We ran r2SCAN+rVV10 with HSE06 band edges on the hydrogen interstitial in ZnIn₂TeSe₃ (space group No. 1) (optimal growth conditions for forming the defect) and found that its midgap formation energy is 1.40 eV.
When a lithium interstitial in K₂LiAlH₆ (space group No. 166) (chemical potentials set by the host's decomposition products) is calculated with r2SCAN with HSE06 band edges, the midgap formation energy is 0.84 eV.
When a fluorine-on-selenium substitution in CuBeGaSe₃ (space group No. 8) (Wyck. 2a, frac. coords. 0.49 0 0.73, most defect-favoring growth limit) is calculated with r2SCAN with HSE06 band edges (remark: further charges may be stable), the midgap formation energy is 2.08 eV.
We ran r2SCAN with HSE06 band edges on a missing oxygen atom in ordered PbZr₀.₇₅Ti₀.₂₅O₃ (space group No. 8) (Wyck. 2a, frac. coords. 0.2 0 0.1, most defect-favoring growth limit) (remark: further charges may be stable; The perfect crystal gains by a distortion that a defect or a carrier set off in another calculation, so it is probably unstable at 0 K, and these numbers are for the undistorted form) and found that its midgap formation energy is 0.68 eV.
When barium on the calcium site in Ba₂CaAl₂As₄ (space group No. 12) (optimal growth conditions for forming the defect) is calculated with r2SCAN+rVV10 with HSE06 band edges, the midgap formation energy is 0.96 eV.
We ran r2SCAN with HSE06 band edges on interstitial In in In2Ti2O7 (space group C2/m) (in the growth that favours it most) and found that its midgap formation energy is 0.36 eV.
When Mg on In's site in CdInAsS (space group R3m) (in the growth that favours it most) is calculated with r2SCAN+rVV10 with HSE06 band edges, the midgap formation energy is 1.22 eV.
When Zn on In's site in wurtzite InAs (space group P63mc) (in the growth that favours it most) is calculated with r2SCAN+rVV10 with HSE06 band edges, the midgap formation energy is 0.32 eV.
When Hg vacancy in HgCd3Cl8 (space group R-3m) (in equilibrium with the phases into which the crystal would decompose) is calculated with r2SCAN+rVV10 with HSE06 band edges (remark: further charges may be stable), the midgap formation energy is 2.20 eV.
When tellurium on the barium site in Ba₂P₂TeO₉ (space group No. 2) (2i site, fractional coordinates 0.37, 0.81, 0.42, growth regime where this defect forms most readily) is calculated with r2SCAN with HSE06 band edges, the midgap formation energy is 1.58 eV.
When a thallium interstitial in TlBiS₂ (thallium bismuth sulfide) (space group No. 166) (optimal growth conditions for forming the defect) is calculated with r2SCAN+rVV10 with HSE06 band edges, the midgap formation energy is 1.39 eV.
We ran r2SCAN with HSE06 band edges on a tin interstitial in Sn₂O(CN₂) (tin(II) oxide carbodiimide) (space group No. 56) (chemical potentials set by the host's decomposition products) (remark: further charges may be stable) and found that its midgap formation energy is 2.14 eV.
We ran r2SCAN with HSE06 band edges on a fluorine-on-oxygen substitution in CaO (calcia) (optimal growth conditions for forming the defect) (remark: further charges may be stable) and found that its midgap formation energy is -1.13 eV.
We ran r2SCAN+rVV10 with HSE06 band edges on a chlorine-on-oxygen substitution in Sn₃O₄ (tritin tetroxide) (space group No. 14) (4e position (0.23, 0.68, 0.5), grown under conditions most conducive to this defect) and found that its midgap formation energy is 1.23 eV.
When Cl on O's site in Al2GeO4F2 (space group Pnma) (site 4c at 0.03 0.25 0.28, in the growth that favours it most) is calculated with r2SCAN with HSE06 band edges, the midgap formation energy is 2.33 eV.
When a cadmium-on-gallium substitution in GaN (gallium(III) nitride) (optimal growth conditions for forming the defect) is calculated with r2SCAN with HSE06 band edges, the midgap formation energy is 3.15 eV.
When an indium-on-cadmium substitution in stannite copper cadmium germanium selenide (space group No. 121) (optimal growth conditions for forming the defect) is calculated with r2SCAN with HSE06 band edges, the midgap formation energy is 0.24 eV.
When interstitial Ti in Ruddlesden-Popper Sr2TiO4 (space group I4/mmm) (in the growth that favours it most) is calculated with r2SCAN with HSE06 band edges (remark: further charges may be stable), the midgap formation energy is -3.75 eV.
We ran r2SCAN+rVV10 with HSE06 band edges on a bromine-on-tellurium substitution in LaGaTe₂ (space group No. 11) (2e position (0.7, 0.25, 0.42), grown under conditions most conducive to this defect) and found that its midgap formation energy is 0.66 eV.
We ran r2SCAN with HSE06 band edges on a nitrogen-on-oxygen substitution in Bi₂O₂(SO₄) (space group No. 15) (8f site at (0.09, 0.36, 0.78), most favorable growth conditions for the defect) (remark: further charges may be stable) and found that its midgap formation energy is 2.54 eV.
We ran r2SCAN with HSE06 band edges on interstitial S in Al5As3S3 (space group Pmm2) (in the growth that favours it most) (remark: further charges may be stable) and found that its midgap formation energy is 2.49 eV.
We ran r2SCAN with HSE06 band edges on a magnesium-on-lithium substitution in Cs₃LiTi₇O₁₆ (space group No. 1) (optimal growth conditions for forming the defect) (remark: further charges may be stable) and found that its midgap formation energy is -2.32 eV.
When a missing cadmium atom in ordered Hg₀.₂₅Cd₀.₇₅Te (space group No. 115) (defect at 2f (0.5, 0.5, 0.25), synthesis conditions under which it forms most readily) is calculated with r2SCAN+rVV10 with HSE06 band edges, the midgap formation energy is 1.02 eV.
When the hydrogen interstitial in 1T-tin(IV) selenide (space group No. 164) (optimal growth conditions for forming the defect) is calculated with r2SCAN+rVV10 with HSE06 band edges, the midgap formation energy is 0.82 eV.